| compound | symmetry | method | result |
|---|---|---|---|
| Br6CsMn2Rb | C2/c | r2SCAN+U+rVV10 | largest spin moment within a sphere 4.40 μB; best other order less best altermagnet -0.1 meV per magnetic atom |
| Pd5AgAs | P4/mmm | r2SCAN meta-GGA | ratio of the second-greatest to the greatest of the three principal plasma energies 0.95; share of sunlight that a flat surface absorbs 37 %; transmittance of daylight through a film 10 nm thick 27 %; plasmonic quality −ε1/ε2 at 633 nm 0.31; reflectance at 633 nm 58 %; contrast of the reflectance between polarisations at 633 nm 6 points |
| GaGeSr | P6_3/mmc | r2SCAN meta-GGA | wavelength (dip in reflectance) 570 nm; reflectance (dip in reflectance) 41 % |
| CuSb5Ti10 | I422 | r2SCAN meta-GGA | elastic constant (C11) 240 GPa; elastic constant (C12) 98.6 GPa; elastic constant (C13) 69.4 GPa; elastic constant (C33) 205 GPa; elastic constant (C44) 57.6 GPa; elastic constant (C66) 86.4 GPa |